formula, space group, functional, result
BaCaSn, Pnma, PET-MAD-S 1.6 (machine-learned potential), unit cell volume (12 atoms) 455.6 Å³; volume per atom 37.97 Å³
HfC, P6_3/mmc, DFT (r2SCAN), unit cell volume (8 atoms) 103.2 Å³
CaSc2Te4, I422, r2SCAN+rVV10, conventional cell volume (14 atoms) 473.7 Å³
Hf18C12Te5, P-31m, DFT (r2SCAN), unit cell volume (Z = 1) 564.2 Å³; volume per atom 16.12 Å³